Al<sub>2</sub>N<sub>2</sub>TaTi<sub>3</sub> (P3m1, #156) was studied in DFT-PBEsol, where its unit cell volume equals 104.6 Å³ and its number of atoms in the cell equals 8.
ScCrB4 (Cmmm) was studied in PET-OMat-S (machine-learned potential), where its unit cell volume (Z = 4) equals 215.0 Å³.
Within DFT-r2SCAN, SnNb<sub>2</sub>O<sub>6</sub> (tin niobate) (Pnma, #62) is found to have a unit cell volume (36 atoms) of 490.7 Å³.
Within DFT-PBEsol, AuLaS<sub>2</sub> (Pnnm, #58) is found to have a unit cell volume of 195.7 Å³, a number of formula units Z of 2 and a volume per atom of 24.47 Å³.
zinc-blende CdTe (F-43m) was studied in r²SCAN+rVV10, where its unit cell volume (8 atoms) equals 276.9 Å³ and its volume per atom equals 34.61 Å³.
Ge<sub>3</sub>PbTi<sub>8</sub> (Imm2, #44) was studied in DFT-PBEsol, where its unit cell volume equals 385.0 Å³ and its number of atoms in the cell equals 24.
BInP<sub>2</sub> (R3m, #160) was studied in PET-MAD-S 1.6 (machine-learned potential), where its unit cell volume (hexagonal axes) equals 434.1 Å³ and its number of formula units Z equals 6.
Mn3Rh4Sb (I4/mmm) was studied in DFT-r2SCAN, where its unit cell volume (16 atoms) equals 234.9 Å³.
δ1-molybdenum mononitride was studied in rSCAN, where its unit cell volume (2 atoms) equals 20.13 Å³ and its volume per atom equals 10.06 Å³.
AuCu<sub>5</sub> (P-62m, #189) was studied in DFT-r2SCAN, where its unit cell volume (6 atoms) equals 75.35 Å³.
Ir<sub>2</sub>MgTa (Fm-3m, #225) was studied in CHGNet 0.3.0 (machine-learned potential), where its unit cell volume equals 252.0 Å³ and its number of atoms in the cell equals 16.
As<sub>4</sub>BeGe<sub>2</sub>Zn (I-4, #82) was studied in PET-MAD-S 1.6+D3(BJ) (machine-learned potential), where its unit cell volume equals 333.8 Å³ and its number of formula units Z equals 2.